Computed values

With r²SCAN shifted to the HSE06 gap, we obtain for Na₄UO₅ (I4/m) a refractive index at 589 nm (across c) of 1.88 and a refractive index at 589 nm (along c) of 1.80.
Calculations on SrPuO₂Cl (P2₁/m) with r²SCAN shifted to the HSE06 gap yield a refractive index at 589 nm (at 54° from a) of 1.92, a refractive index at 589 nm (at 35° from c) of 2.00 and a refractive index at 589 nm (along b) of 2.17.